| Formula | Space group | Method | Remark | Result |
|---|---|---|---|---|
| Nb2O5 | Pmmn | r2SCAN | - | volume of the unit cell 196.2 Å³; number of atoms in the cell 14; volume per atom 14.01 Å³ |
| monoclinic In2Pb3Se6 | C2/m | r2SCAN | - | unit cell volume (Z = 2) 622.4 Å³; volume per atom 28.29 Å³ |
| stannite-type copper cadmium tin selenide | - | r2SCAN50 | - | unit cell volume 390.1 Å³; number of formula units Z 2 |
| orthorhombic Ga4Ag4Ba3 | Immm | r2SCAN | - | conventional cell volume (22 atoms) 588.5 Å³; volume per atom 26.75 Å³ |
| monoclinic Au2AsPO8 | C2 | LDA | - | volume of the unit cell (Z = 2) 336.3 Å³ |
| monoclinic Al4Ir3 | C2/m | r2SCAN | - | unit-cell volume 207.4 Å³; number of formula units Z 2 |
| Cd2CrO4 | Fmmm | CHGNet 0.3.0 (machine-learned potential) | not the ground state; doubtful: it relaxed to a cell whose proportions differ from the given one's by over 8% | unit cell volume 338.8 Å³; number of atoms in the cell 28 |
| L21 InCu2Y | - | r2SCAN | - | volume of the unit cell 286.8 Å³; number of formula units Z 4 |